Calculated properties

Sc₅RuGa₂ (Pbam) by r2SCAN meta-GGA → hyperbolic spectral bandwidth Δ(ħω) 0.00 eV, average interband ε₂ between 800 and 2500 nm 39